First-principles data

PBEsol predicts that Si: the Si(001) surface with 2 P and 2 H added, structure ed307d has an energy change from the start of 0.91 eV.